DFT results

Crystal & Symmetry & Functional & Reflectivity at 450 nm [%] & Reflectivity at 550 nm [%] & Reflectivity at 633 nm [%] & Reflectivity at 650 nm [%] \\
\hline
Cu₂CoO₄ & Fd3̄m & r2SCAN+U & 45 & 44 & 45 & 45 \\
Hf₆MoIr₅ & Cmmm & r2SCAN & 46 & 49 & 49 & 49 \\